Computed values

Calculations on monoclinic ordered ZnSiAs1.5P0.5(110) (space group C2) (terminated by half a layer of Zn, with As beneath, from the bulk band edges) with DFT (r2SCAN) yield a surface ionization potential of 5.3 eV. With r²SCAN+rVV10, we obtain for tetragonal Y3Te2Se (space group I4/mmm) a plasma frequency of 4.31 eV, a Fermi-surface rms average of v_F of 6.12 ×10⁵ m/s, a figure of merit ρ_0λ of 18.0 ×10⁻¹⁶ Ω m², a plasma frequency along the direction where it is lowest of 1.52 eV, a maximum Drude plasma frequency of 5.17 eV and a product of bulk resistivity and mean free path (ρ_0λ) along the optimal axis of 13.0 ×10⁻¹⁶ Ω m². With r²SCAN with HSE06 band edges, we obtain for the Ti_Li defect in monoclinic Li2Ti6O13 (space group C2/m) a charge-state transition level (3+/2+) referenced to the VBM of 2.29 eV and a charge-state transition level (3+/2+) under the CBM of 2.34 eV. With hybrid DFT (HSE06), we obtain for Al on Ga's site in wurtzite GaN (space group P63mc) (remark: shallow levels aren't counted) a sole stable charge state q of 0 e. With DFT (r2SCAN), we obtain for monoclinic BaWTeO5F2 (space group P2_1/c) an rms vibrational amplitude of F in the a direction at 298 K of 0.136 angstrom, a root-mean-square displacement of fluorine atoms along b at 298 K of 0.131 angstrom and an rms displacement of F along c at 298 K of 0.136 angstrom. With hybrid DFT (HSE06), we obtain for orthorhombic Sc2S3 (space group Fddd) a longest Sc–X distance (X = first-shell neighbor) of 2.611 angstrom. Calculations on orthorhombic Nd2Cu2O5 (space group Pbam) with r²SCAN shifted to the HSE06 gap (remark: 4f levels left out) yield a photon energy at which the direct absorption coefficient reaches 1 μm⁻¹ of 3.35 eV, a calculated blueshift of the absorption onset from the bandgap of 0.14 eV, a photon energy at which the direct absorption coefficient reaches 10 μm⁻¹ of 3.49 eV, a direct-transition absorption coefficient α(589 nm) of 0.00 per μm and a limiting efficiency of a 0.5-micrometre-thick solar cell based on the direct absorption spectrum of 1.9 %. With DFT (PBEsol), we obtain for orthorhombic Ta9Cu (space group Cmmm) a D(E) averaged from about 0.2 eV below to about 0.2 eV above E_F of 1.195 states/eV per atom.